Calculated properties

ZrMoWO8 in P3m1, trigonal; r²SCAN+D3(BJ) (remark: doubtful: two programs disagree under rVV10); unit cell volume (Z = 1): 175.2 Å³
CdMg2S2Se in R3m, rhombohedral; rev-vdW-DF2; unit cell volume (hexagonal axes): 458.9 Å³; number of atoms in the cell: 18
WNbSe4 in P-6m2, hexagonal; PBE+D3(BJ); unit cell volume (Z = 1): 122.5 Å³
HoNi4Sb2 in P42/mnm, tetragonal; DFT-r2SCAN; unit cell volume: 223.0 Å³; number of atoms in the cell: 14; volume per atom: 15.93 Å³
KMnSn3O8 in Cm; r²SCAN+U; unit cell volume: 342.2 Å³; number of atoms in the cell: 26; volume per atom: 13.16 Å³
Mn3SiSe5 in C2/m, monoclinic; r²SCAN+rVV10; unit cell volume: 760.3 Å³; number of formula units Z: 4
CaFeCO2 in P4/mmm, tetragonal; SevenNet-0 (machine-learned potential); unit cell volume (5 atoms): 55.06 Å³; volume per atom: 11.01 Å³
Ni6Si7Ge in Pm, monoclinic; DFT-r2SCAN; unit cell volume (14 atoms): 181.5 Å³
HfTaNbWSi2 in Ama2, orthorhombic; PET-MAD-S 1.6 (machine-learned potential); unit cell volume (Z = 4): 387.2 Å³
CaAg2SiS4 in I222; DFT-PBEsol; unit cell volume: 326.0 Å³; number of formula units Z: 2; volume per atom: 20.37 Å³
NpI3 in P63/m, hexagonal; SevenNet-0+D3(BJ) (machine-learned potential); unit cell volume: 285.8 Å³; number of atoms in the cell: 8
LaCu4 in I-4m2; DFT-r2SCAN; unit cell volume: 1491 Å³; number of atoms in the cell: 90
ScAg2Sn in Fm-3m; DFT-r2SCAN; unit cell volume: 310.7 Å³; number of atoms in the cell: 16
Sb2O2(SO4) in C2/c, monoclinic; DFT-r2SCAN; unit cell volume: 511.9 Å³; number of atoms in the cell: 36; volume per atom: 14.22 Å³
K4Ni3F12 in I41/amd; r²SCAN+U; unit cell volume (76 atoms): 1031 Å³
Nb3Au2 in I4/mmm, tetragonal; DFT-PBEsol; unit cell volume: 172.6 Å³; number of formula units Z: 2
In3AsS3 in R3m, rhombohedral; DFT-r2SCAN; unit cell volume (hexagonal axes, Z = 3): 559.6 Å³
Ga3AlAs4 in Amm2, orthorhombic; GFN1-xTB (tight binding); unit cell volume: 374.5 Å³; number of formula units Z: 2
Ga2Al3N3P2 in R3m; r²SCAN+SOC; unit cell volume (hexagonal axes): 426.3 Å³; number of atoms in the cell: 30
InAl2N2Sb in Cm, monoclinic; PET-OMAD-S (machine-learned potential); unit cell volume: 215.4 Å³; number of atoms in the cell: 12
Pb8NiSi6O21 in R-3c, rhombohedral; DFT-r2SCAN; unit cell volume (hexagonal axes): 3158 Å³; number of formula units Z: 6
MgB2 in Cmmm; DFT-PBE; unit cell volume (Z = 2): 57.61 Å³; volume per atom: 9.602 Å³
InN in F-43m; PET-OMAD-S (machine-learned potential); unit cell volume (Z = 4): 124.3 Å³; volume per atom: 15.54 Å³
CaMgIn4 in Immm, orthorhombic; DFT-r2SCAN; unit cell volume: 314.6 Å³; number of atoms in the cell: 12
ZrAg5Ga in P4/mmm, tetragonal; DFT-HSE06; unit cell volume: 135.8 Å³; number of atoms in the cell: 7; volume per atom: 19.41 Å³
MgIrRuNiC in Pmmm, orthorhombic; DFT (LDA); unit cell volume: 60.45 Å³; number of atoms in the cell: 5
MgZnTe2 in Pmn21, orthorhombic; r²SCAN+rVV10; unit cell volume: 245.4 Å³; number of formula units Z: 2
PbBi2Te4 in I-4m2; DFT-PBEsol; unit cell volume: 490.1 Å³; number of formula units Z: 2; volume per atom: 35.01 Å³
Mg3GeO in Imma; DFT (LDA); unit cell volume (20 atoms): 296.8 Å³
Hf3ZnAl2 in P4/mmm, tetragonal; optPBE-vdW; unit cell volume: 112.1 Å³; number of formula units Z: 1; volume per atom: 18.68 Å³
AlGa3As3P in R3m, rhombohedral; DFT-PBEsol; unit cell volume (hexagonal axes, 24 atoms): 529.8 Å³
BiAlPAs in Cc, monoclinic; DFT-HSE06; unit cell volume (Z = 4): 402.2 Å³